r2SCAN predicts that monoclinic W2Nd2O9 in P21/c, monoclinic (remark: 4f levels left out) has an energy above the ground-state hull of 0.0 meV atom⁻¹, a mass density of 7.94 g/cm3 and a DFT+SOC formation energy of -2.970 eV per atom. r2SCAN predicts that tetragonal HfFe4Si3 in P4/mmm, tetragonal has a frequency of the lowest Γ-point optical mode (negative values denote imaginary frequencies) of 183.7 cm⁻¹. r²SCAN+rVV10 predicts that monoclinic AuSr2As2 in C2/m, monoclinic has a solar-weighted absorptance of an optically thick sample of 62 %, a visible light transmission (VLT) through a 10 nm film of 33 %, a spectral width of the hyperbolic regime of 0.00 eV and an average interband ε₂ between 800 and 2500 nm of 4.5. r²SCAN+rVV10 and r²SCAN gives BaGa2Se2S2 in Cccm an average energy of the polar longitudinal-optic modes of 27 meV. HSE06 predicts that monoclinic UK2Br2Cl4 in C2/m, monoclinic has a computed electronic band gap of 3.16 eV. r²SCAN+rVV10 gives cubic AlAs(100) on a tetragonal Pb2ZrTiO6(110) [perovskite (100)] substrate a work of separation of 1.77 J/m², a minimum interfacial distance of 1.83 Å and an interfacial dipole of 2.17 eV. SevenNet-0 (machine-learned potential) predicts that tetragonal Mg4SiGeO8 in I-4, tetragonal has an isotropic shear modulus μ (Hill approximation) of 40.46 GPa, a Young's modulus (Voigt–Reuss–Hill average) of 106.2 GPa, a frequency of the highest optical mode at Γ in the computed cell of 875.3 cm⁻¹, a ΔH_mix relative to Mg2SiO4 (I-42d) and Mg2GeO4 (I-42d) of 3.739 meV atom⁻¹ and a νH of 0.313. r2SCAN predicts that NbRh5Zn4 in P4/mmm has a computed electronic band gap of 0.00 eV.